Simulation summary

Task: estimate the r2SCAN+U result for tetragonal TiReO4 (titanium rhenium oxide) (space group I4_1md).
Answer: magnetic moment 0.00 μB per formula unit

Q: What does r2SCAN+rVV10 give for orthorhombic Zr2SeS2 (space group Fddd)?
A: The magnetic moment is 0.00 μB/formula unit.

Task: estimate the LDA result for rhombohedral LiFeHfTiO6 (space group R3) (remark: another spin order may be lower).
Answer: total spin moment 5.0 μB/formula unit

Task: estimate the r²SCAN result for Cu24MgAl7S32 (space group Cmm2).
Answer: magnetic moment 0.00 μB/formula unit

Q: What does r2SCAN+rVV10 give for orthorhombic NbI2Cl2 (space group Immm)?
A: The net moment is 0.00 μB/formula unit.

Q: What does PBE give for cubic TiW2Os intermetallic (space group F-43m)?
A: The net magnetic moment is 0.00 μB/formula unit.

Task: estimate the revTPSS result for Bi2RuFeO6 (space group Cm) (remark: another spin order may be lower).
Answer: magnetic moment 5.85 μB/formula unit

Task: estimate the WC result for tetragonal Fe3Ir4Cu intermetallic (space group P4/mmm) (remark: not the ground state).
Answer: magnetic moment per formula unit 5.39 μB

Task: estimate the PBE result for tetragonal Fe5Co6Pt2Ni intermetallic (space group P4mm) (remark: another spin order may be lower).
Answer: total magnetic moment 25.42 μB per formula unit

Q: What does r2SCAN+U give for triclinic Ba4FePu3O12 (barium iron plutonium oxide) (space group P-1)?
A: The magnetic moment is 14.0 μB per formula unit.

Task: estimate the PBEsol result for tetragonal NbGa2Al intermetallic (space group I-4m2).
Answer: magnetic moment 0.00 μB/formula unit

Q: What does r2SCAN+rVV10 give for CsCuHgSnS4 (space group C2)?
A: The net magnetic moment is 0.00 μB per formula unit.